Computed values

BaGd2O3 (P-3m1, trigonal) by DFT (PBEsol) (remark: not the ground state) => total magnetic moment 13.70 μB/formula unit
BaMg(CO3)2 (R-3, rhombohedral) by DFT (PBEsol) => magnetic moment 0.00 μB per formula unit
Lu2GeMoO8 (I-4, tetragonal) by r2SCAN meta-GGA => total moment μ_tot 0.00 μB per formula unit
TbAgTe2 (P-421m, tetragonal) by r2SCAN meta-GGA (remark: not the ground state) => total spin moment 6.0 μB/formula unit
SrMnPb (P4/nmm) by PBEsol+SOC (remark: not the ground state) => net moment per formula unit 4.13 μB
Nd2FeO4 (I4/mmm, tetragonal) by DFT (PBEsol) (remark: another spin order may be lower) => net magnetic moment per f.u. 8.60 μ_B
SrPbCrNbO6 (F-43m) by PBE0 (remark: another spin order may be lower) => magnetic moment 3.0 μB per formula unit
NpMoO4 (Cmmm, orthorhombic) by r2SCAN+U => total moment μ_tot 5.00 μB per formula unit
ZrCoHg (P-62m, hexagonal) by DFT-LDA (remark: doubtful) => net moment per formula unit 0.00 μB
VI3 (C2/m, monoclinic) by MS2 (remark: another spin order may be lower) => total magnetic moment per formula unit 2.00 μB
Re2B2P (P63/mmc, hexagonal) by DFT (PBE) => total spin moment 0.00 μB/formula unit
Ni2(TeO3)Cl2 (P21/m, monoclinic) by r2SCAN+U+rVV10 => total magnetic moment 0.00 μB/formula unit
Ge2Nb2N5 (P63/mmc) by r2SCAN meta-GGA (remark: the magnetic order is undecided) => total magnetic moment per formula unit 0.83 μB
YCu2P2 (P-3m1, trigonal) by r2SCAN meta-GGA => total moment μ_tot 0.00 μB per formula unit
Ag3Co2F7 (P1, triclinic) by r2SCAN+U => total spin moment 0.00 μB per formula unit
Na2OsO4 (P-62m, hexagonal) by r2SCAN+rVV10 => total magnetic moment 0.00 μB per formula unit